* SnTaS2Te2 (No. 156): vdW-DF2 (remark: doubtful: this method may have relaxed the cell to another structure than the given one) conventional cell volume 175.3 Å³, number of formula units Z 1
* Ge2Si (No. 156): DFT (PBEsol) unit cell volume 130.5 Å³, number of atoms in the cell 6, volume per atom 21.74 Å³
* LiCuGa2S4 (I-42m): r2SCAN+D3(BJ)-ATM cell volume (16 atoms) 300.7 Å³, volume per atom 18.80 Å³
* Sr3SnI8 (No. 156): optB88-vdW cell volume V (Z = 1) 528.0 Å³
* VCdI4 (C2/m): r2SCAN+D3(BJ) unit-cell volume (12 atoms) 412.0 Å³
* ScAsSSe3 (P1): r2SCAN0 cell volume V 161.3 Å³, number of atoms in the cell 6, volume per atom 26.88 Å³
* wurtzite zinc telluride (No. 186): PBEsol+D3 volume of the unit cell 108.0 Å³, number of formula units Z 2
* orthorhombic NiGe (Pnma): DFT-LDA unit cell volume 101.9 Å³, number of atoms in the cell 8
* MgHg3STe3 (No. 38): r2SCAN meta-GGA unit-cell volume 520.8 Å³, number of formula units Z 2, volume per atom 32.55 Å³
* K2AgSbS4 (No. 70): revPBE cell volume V 2098 Å³, number of atoms in the cell 64
* ZrTi2NiPd3As4 (Pm): r2SCAN meta-GGA unit cell volume (11 atoms) 183.6 Å³
* FeSn4 (No. 123): r2SCAN meta-GGA unit cell volume 120.9 Å³, number of atoms in the cell 5
* Zn2Ga3 (No. 139): vdW-DF-cx unit-cell volume 164.8 Å³, number of atoms in the cell 10
* RhPt2Zn (No. 10): r2SCAN meta-GGA cell volume V 230.2 Å³, number of formula units Z 4
* TaAl2 (P4/mmm): PET-OMat-S (machine-learned potential) volume of the unit cell (Z = 1) 64.66 Å³, volume per atom 21.55 Å³
* ZrPdGeSi (Pmn21): HSE06 hybrid DFT unit cell volume 131.7 Å³, number of formula units Z 2
* nickel selenide (NiSe) (No. 164): DFT-LDA volume of the unit cell (4 atoms) 69.49 Å³
* tetragonal yttrium oxyfluoride: HSE06 hybrid DFT volume of the conventional unit cell (Z = 2) 80.05 Å³
* beta-cristobalite silica (No. 122): BKS (force field) (remark: doubtful) unit-cell volume 203.1 Å³, number of atoms in the cell 12, volume per atom 16.93 Å³
* Hf2Ta3VC6 (P-3m1): SevenNet-l3i5 (machine-learned potential) conventional cell volume (12 atoms) 135.8 Å³
* silver thiogallate (AgGaS2) (No. 166): r2SCAN meta-GGA cell volume V (hexagonal axes) 244.7 Å³, number of atoms in the cell 12, volume per atom 20.39 Å³
* RhTeCl (P-3m1): vdW-DF-cx volume of the conventional unit cell 136.1 Å³, number of atoms in the cell 6
* In4P3As (No. 38): DFT-LDA unit cell volume 405.3 Å³, number of formula units Z 2
* Pd4Pt7In (No. 2): r2SCAN meta-GGA cell volume V 186.2 Å³, number of atoms in the cell 12, volume per atom 15.52 Å³